crystal, space group, method, result
Mn5Ge3N, P63/mcm, r2SCAN, unit cell volume (18 atoms) 239.8 Å³
InVO3, P63mc, r2SCAN+U, unit cell volume 118.7 Å³; number of atoms in the cell 10
Ag2PbSe2Te, No. 36, PBEsol, unit cell volume (24 atoms) 711.1 Å³
Mg2Hg3Te5, No. 119, PBEsol, unit cell volume 682.2 Å³; number of formula units Z 2
Zr8Cu3Ag, No. 123, r2SCAN, unit cell volume (Z = 1) 237.6 Å³
LiAgBr2, No. 122, r2SCAN+rVV10, unit cell volume 427.8 Å³; number of atoms in the cell 16; volume per atom 26.74 Å³
ScIrSb, No. 216, r2SCAN, unit cell volume (12 atoms) 251.2 Å³; volume per atom 20.93 Å³
TaMoCSi, No. 160, PBEsol, "unit cell volume (hexagonal axes, 12 atoms) 159.8 Å³; volume per atom 13.32 Å³"
lead(II) telluride, No. 194, rev-vdW-DF2, unit cell volume 146.4 Å³; number of atoms in the cell 4
CsRhS2, R-3m, HISS, "unit cell volume (hexagonal axes, Z = 3) 263.9 Å³"
diantimony trioxide, No. 43, PET-OMat-S (machine-learned potential), unit cell volume 1046 Å³; number of atoms in the cell 40
titania, No. 12, PBE, unit cell volume (Z = 12) 461.5 Å³